Simulation summary

| formula | symmetry | theory | result |
|---|---|---|---|
| AsAlNSb | P3m1 | LDA | volume of the unit cell 79.36 Å³; number of atoms in the cell 4; volume per atom 19.84 Å³ |
| Ba2BiSbO6 | No. 148 | MACE-MPA-0 (machine-learned potential) | volume of the unit cell (hexagonal axes, Z = 3) 489.5 Å³ |